triclinic Ta9Te8 in P1
functional: DFT (r2SCAN)
volume of the conventional unit cell (17 atoms): 407.7 Å³

tetragonal Fe2Pt5Co in I4/mmm
functional: PET-OMat-S (machine-learned potential)
unit-cell volume: 229.4 Å³
number of atoms in the cell: 16
volume per atom: 14.34 Å³

trigonal AlB3N4 in P3m1
functional: PET-MAD-S 1.6 (machine-learned potential)
conventional cell volume: 56.17 Å³
number of atoms in the cell: 8

monoclinic BaAs2O6 in C2/c
functional: DFT (r2SCAN)
cell volume: 512.8 Å³
number of formula units Z: 4